rutile germania, germanium–oxygen divacancy
functional: HSE
remark: the host may rearrange around v_Ge–v_O(+1); v_Ge–v_O can rearrange into a lower defect
metastable trap level E_t − E_v (+1/0): 1.48 eV
metastable donor ionization energy (+1/0): 2.26 eV

A-lanthana, C substituting for La
functional: r²SCAN
remark: C_La(-3) can rearrange into a lower defect; C_La can rearrange into a lower defect; the host may rearrange around C_La(-3)
metastable trap level E_t − E_v (-2/-3): 3.15 eV

cubic scandia, F substituting for O complexed with F substituting for O
functional: r²SCAN
metastable trap level E_t − E_v (+2/+1): 4.18 eV
metastable trap level E_t − E_v (+1/0): 4.27 eV

bixbyite indium(III) oxide in No. 206, Sn substituting for In complexed with an O vacancy
functional: r²SCAN
metastable trap level E_t − E_v (+3/+2): 1.35 eV
metastable trap level E_t − E_v (+2/+1): 1.28 eV